Ti8Ga4N (Pmmm); DFT-r2SCAN; theoretical density: 5.64 g/cm³; decomposition energy ΔEd (compound minus competing phases): 103 meV per atom; cohesive energy Ec: 4.79 eV atom⁻¹; DOS at the Fermi level: 0.59 per eV per atom
Sn–Zn–In–Ge–O glass (15.5 at.% Sn, 10.8 at.% Zn, 10.4 at.% In, 1.9 at.% Ge and 61.3 at.% O); r²SCAN+rVV10 (remark: a learned potential made the glass); density (d): 6.439 g/cm³; elastic modulus: 119.874 GPa; avg. CN of cations: 5.465; bond length (mean): 2.072 Å; formation energy: -1.731 eV atom⁻¹
Al3B3N5As (Cm); r²SCAN+D3(BJ); theoretical density: 2.884 g/cm³; mean NN distance: 1.606 Å; cell parameter a: 15.03 Å; unit cell dimension b: 2.869 Å; c lattice constant: 8.099 Å; angle β between the conventional lattice vectors a and c: 121.5 °
Zn–Al–W–Mg–O glass (27.3 at.% Zn, 9.5 at.% Al, 4.3 at.% W, 2.2 at.% Mg and 56.7 at.% O); r²SCAN+rVV10 (remark: a learned potential made the glass); mass per unit volume: 5.24 g/cm³